We ran r2SCAN+rVV10 on the (101) surface of monoclinic S<sub>2</sub>Sb<sub>5</sub>Se<sub>5</sub> [C2/m] and found that its work function φ is 4.63 eV.
When the (010) surface of monoclinic Ga<sub>3</sub>PdSn [P2<sub>1</sub>/m] (3.9-Å-thick slab) is calculated with HSE06 hybrid DFT, the work function φ is 4.24 eV.
When the (110) surface of tetragonal Al<sub>2</sub>InNi<sub>3</sub> [P4/mmm] (6.2-Å-thick slab) is calculated with r2SCAN+rVV10, the work function φ is 4.79 eV.
When the (11-20) surface of NdCo12B6 [R-3m] (ending in 3 Co over 2 Co) is calculated with r2SCAN meta-GGA, the work function φ is 4.53 eV.